First-principles data

crystal; space group; system; theory; remark; result; experiment
non-crystalline hafnium aluminum oxynitride (Hf0.72Al0.28O0.744N0.744); -; -; r²SCAN+rVV10; a learned potential made the glass; "vibrational entropy at room temperature 2.27 k_B per atom; ZPE 73.7 meV per atom"; -
orthorhombic Cu2PtCo3; Amm2; -; PBEsol+DMFT; -; γ 152.58 mJ/(mol K²); -
tetragonal RuDySi3; I4mm; -; PBEsol+DMFT; -; γ 4.575 mJ/(mol K²); -
tetragonal Rh4Sc; I4/m; -; r2SCAN; -; "energy above hull (E_hull) 90 meV per atom; E_coh per atom 5.60 eV atom⁻¹; electronic density of states at the Fermi level N(E_F) 0.99 per eV per atom; band value of the electronic specific heat coefficient 11.65 mJ/(mol K²); crystal density 10.32 g/cm3"; -
tetragonal Nb3TiZr4Ge4; I-42m; -; PBEsol+DMFT; -; γ 22.34 mJ/(mol K²); -
tetragonal CuPuAsO; P4/nmm; -; r2SCAN; -; "energy above hull (E_hull) 0.0 meV per atom; E_coh per atom 5.01 eV atom⁻¹; electronic density of states at the Fermi level N(E_F) 0.72 per eV per atom; band value of the electronic specific heat coefficient 6.84 mJ/(mol K²); crystal density 10.35 g/cm3; formation enthalpy with spin-orbit coupling -1.804 eV atom⁻¹"; -
GdCr3(BO3)4; R32; -; r²SCAN+U; -; "S_vib at 50 K 14 J/(mol K); S_vib at 100 K 54 J/(mol K); S_vib at 200 K 164 J/(mol K); S_vib at 298 K 270 J/(mol K); S_vib at 600 K 526 J/(mol K); S_vib at 1000 K 754 J/(mol K)"; -
hexagonal PdMgLa; P-62m; -; r2SCAN; -; "S_vib at 50 K 21.6 J/(mol K); S_vib at 100 K 53.7 J/(mol K); S_vib at 200 K 98.1 J/(mol K); S_vib at 298 K 126.3 J/(mol K); S_vib at 600 K 177.6 J/(mol K); S_vib at 1000 K 215.4 J/(mol K)"; -
Mg3NSb; Pm-3m; -; r2SCAN; -; "lowest ω_opt(Γ) (< 0 if imaginary) 156.0 1/cm; average linear thermal expansion coefficient at room temperature 13.25 ×10⁻⁶ K⁻¹; Grüneisen parameter at room temperature 1.591; C_p at room temperature 109.75 J/(mol K); entropy at 298.15 K 122.80 J/(mol K)"; -
WC-type VN; P-6m2; -; r2SCAN; -; "energy above hull (E_hull) 0.0 meV per atom; E_coh per atom 6.09 eV atom⁻¹; electronic density of states at the Fermi level N(E_F) 0.10 per eV per atom; band value of the electronic specific heat coefficient 0.48 mJ/(mol K²); crystal density 6.36 g/cm3"; "VN (B1, Fm-3m): Sommerfeld coefficient 8.6 mJ/(mol K²) (low-temperature specific heat); VN (NaCl type, Fm-3m): cohesive energy 6.34 eV per atom; VN (rock-salt (B1), Fm-3m): density 6.13 g/cm³ (theoretical density from lattice constant)"
tetragonal Ag2PtMg; P4/mmm; -; r2SCAN; -; "energy above hull (E_hull) 108 meV per atom; E_coh per atom 3.63 eV atom⁻¹; electronic density of states at the Fermi level N(E_F) 0.24 per eV per atom; band value of the electronic specific heat coefficient 2.24 mJ/(mol K²); crystal density 11.03 g/cm3; formation enthalpy with spin-orbit coupling -0.328 eV atom⁻¹"; -
monoclinic ordered TiW0.5Mo0.5Se4; Cm; -; PBEsol+DMFT; -; γ 9.078 mJ/(mol K²); -
TiCoNi2Al2; Cmmm; (010) surface, 12.4 Å film; PBEsol+DMFT; -; γ 9.006 mJ/(mol K²); -
non-crystalline Ta0.58Y0.34Zr0.08Ox; -; -; r²SCAN+rVV10; a learned potential made the glass; "vibrational entropy at room temperature 2.44 k_B per atom; ZPE 68.8 meV per atom"; -
cubic Co6Ta2B; Fm-3m; -; r²SCAN, quasi-harmonic to first order, at constant pressure, with the electrons' part, if any; -; r2SCAN isobaric heat capacity at room temperature 200.7 J/(mol K); -
monoclinic Ni8Co3; C2/m; -; PBEsol+DMFT; -; γ 209.1 mJ/(mol K²); -